Computed values

Task: estimate the DFT-r2SCAN result for titanium aluminum boride (Ti2AlB2) (#127).
Answer: titanium electric field gradient (V_zz) 3.29 ×10²¹ V/m², Ti-site field-gradient asymmetry parameter 0.76, absolute value of eQV_zz/h at the titanium nucleus 19.6 MHz, highest pure quadrupole resonance frequency of titanium 3.95 MHz, aluminum electric field gradient (V_zz) -0.23 ×10²¹ V/m² and Al-site field-gradient asymmetry parameter 0.00

Q: What does r2SCAN+rVV10 give for the (10-12) surface of hafnium tantalum arsenide (HfTaAs2) (#187)?
A: The specific surface energy is 1.87 J/m2.

Task: estimate the r2SCAN+rVV10 result for AsLa4O2 (#62).
Answer: atomic volume 22.4 Å³/atom

Q: What does r2SCAN+rVV10 give for hexagonal Mg(10-11) on a tetragonal ScPO4(100) substrate (remark: this method failed a lab check: work of separation)?
A: The interfacial work of separation is 0.768 J/m2.

Q: What does DFT-r2SCAN give for Bi2Mg6NP (#225)?
A: The N 2p electron count per atom (filled states) is 5.0 and the centre of gravity of the occupied N 2p states with respect to the top of the valence band is -3.83 eV.

Task: estimate the DFT-HSE06 result for the (10-11) surface of scandium iridium oxide (Sc6IrO12) (#148) (terminated by 2 O over Sc, from the bulk band edges).
Answer: surface ionization energy 7.55 eV

Task: estimate the DFT-r2SCAN result for Nd2Fe2O3Se2 (I4/mmm).
Answer: in-plane (ab) hole effective mass 3.7 m0

Q: What does DD-r2SCANH with spin-orbit coupling give for Al2Cu2Se3Te (#5)?
A: The E_g^dir − E_g (DD-r2SCANH) is 0.00 eV.

Q: What does r2SCAN with HSE06 band edges give for a Ca_Zn center in clinopyroxene CaGe2O6Zn (at the chemical potential limit most favorable to the defect)?
A: The midgap formation energy is 0.43 eV.

Q: What does DFT-r2SCAN give for O4TeZn (#60)?
A: The κ_lat along the a axis at 300 K from the phonon Boltzmann equation in r2SCAN is 4.20 W m-1 K-1, the r2SCAN lattice thermal conductivity κ_L in the b direction at 300 K from the phonon Boltzmann equation is 3.31 W m-1 K-1, the lattice thermal conductivity along the c axis at 300 K (BTE, r2SCAN) is 5.15 W m-1 K-1, the κ-weighted median phonon MFP (r2SCAN, BTE, 300 K) is 23.3 nm, the Tr(κ_L)/3 of the isotopically pure material at 300 K (BTE, r2SCAN functional) is 4.27 W m-1 K-1 and the four-phonon contribution to the total scattering rate of heat-carrying phonons at 300 K (BTE, r2SCAN) is 7.3 %.

Task: estimate the DFT-HSE06 result for rhodium gallium germanide (Rh2GaGe) (#225) (fixed Co2GaGe cell).
Answer: frequency of the lowest Γ-point optical mode (negative values denote imaginary frequencies) 189.2 cm⁻¹

Q: What does DFT-r2SCAN give for barium indium germanide (Ba2In2Ge) (#12)?
A: The absorption cross section per particle volume (C_abs/V) for a small sphere immersed in water, 400 to 700 nm is 18 μm²/μm³ and the absorption cross section per particle volume (C_abs/V) for a small sphere immersed in water, 700 to 1350 nm is 6.4 μm²/μm³.